Compound  Space group  Case  Theory  Remark  Result
TlPbTeI  R3m  -  r2SCAN+rVV10 shifted to the HSE06 gap  -  computed offset of the absorption onset above the band gap 0.53 eV; optical absorption edge at 10 μm⁻¹ (direct transitions only) 2.46 eV; direct absorption coefficient at 589 nm 1.6 per μm; ideal PCE at 0.5 μm absorber thickness (direct transitions only) 19.7 %
Nb4CO2N  P4/mmm  -  r²SCAN  -  volumetric mass density 7.704 g/cm³; mean nearest-neighbour (NN) spacing 2.118 Å; lattice parameter a 3.057 Å; unit-cell parameter c 19.81 Å; average of the 6 shortest interatomic distances from the Nb site 2.300 Å
NbV₂Au₂  I4/mmm  -  r²SCAN  -  main component Vzz of the EFG tensor at Nb 1.86 ×10²¹ V/m²; EFG asymmetry (Nb) 0.07; modulus of the niobium nuclear quadrupole coupling e²Qq/h 14.4 MHz; highest nuclear quadrupole resonance frequency of niobium 2.40 MHz; main component Vzz of the EFG tensor at V 0.56 ×10²¹ V/m²; EFG asymmetry (V) 0.37
La₈Ge₅Te  I4̄  -  r²SCAN  -  density of states at the Fermi level 0.78 per eV per atom
Ti₄RuPd  P4/mmm  -  r²SCAN  -  ΔHf -0.5 eV atom⁻¹
Y₂Cu₄Ga₃Ge  P4̄m2  -  r²SCAN  -  nearest-neighbour Cu–Ga distance 2.37 Å; nearest-neighbour Cu–Ge distance 2.45 Å; nearest-neighbour Y–Ga distance 3.13 Å
PrAgSb₂  P4/nmm  (1 0 1)-oriented surface, slab thickness = 4.0 Å  PBEsol  -  mean nearest-neighbour (NN) spacing 2.896 Å; extent of the slab's atomic coordinates along the surface normal 3.711 Å; shortest interatomic contact 2.758 Å
In  R3̄m  -  r²SCAN  doubtful  average vF 11.74 10⁵ m/s
ZrMo₂N₄  Cc  -  r²SCAN  -  volumetric mass density 7.06 g/cm³; signed distance to the hull of all other phases (positive above) -118 meV/atom; atomization energy per atom 6.25 eV atom⁻¹
Ba₁₂IrAu₆  R3̄  Mössbauer signal from 193Ir nuclei  r²SCAN  -  Ir isomer shift relative to Ir metal 3.27 mm/s
Ba₂Pd₆InAl  C2/m  -  r²SCAN  -  main component Vzz of the EFG tensor at Ba 1.68 ×10²¹ V/m²; EFG asymmetry (Ba) 0.19; modulus of the barium nuclear quadrupole coupling e²Qq/h 9.56 MHz; highest nuclear quadrupole resonance frequency of barium 4.81 MHz; main component Vzz of the EFG tensor at In -23.2 ×10²¹ V/m²; EFG asymmetry (In) 0.18
Ni₃PdIn₄  Im3̄m  -  HSE06  -  minimum optical phonon frequency ω_min at the Γ point (imaginary modes negative) 65.35 cm-1
FeIrP  F4̄3m  -  HSE06  -  computed band gap Eg 0.0 eV
Ca₄Ag₃  R3̄m  -  r²SCAN  -  interband part of Im ε(ω) at a photon energy of 0.5 eV 89; interband part of Im ε(ω) at a photon energy of 0.75 eV 62; interband part of Im ε(ω) at a photon energy of 1 eV 34; interband part of Im ε(ω) at a photon energy of 1.25 eV 15; interband part of Im ε(ω) at a photon energy of 1.5 eV 9.2; interband part of Im ε(ω) at a photon energy of 2 eV 4.7
Ba2Mg(PO4)2  P21/c  -  r²SCAN  -  volumetric mass density 4.26 g/cm³
Ba2Zn3  Cmce  -  r²SCAN  -  occupation n_5p per Ba atom 6.0; occupied Ba 5p band center relative to the Fermi level -14.20 eV; occupation n_3d per Zn atom 10; occupied Zn 3d band center relative to the Fermi level -7.26 eV